Simulation summary

Ba3Hf2O7 (space group I4/mmm) was studied in HSE, where its total magnetic moment per formula unit equals 0.00 μB.
Within r²SCAN, KMnOF3 (space group Pbam) (remark: another spin order may be lower) is found to have a magnetic moment per formula unit of 3.0 μB.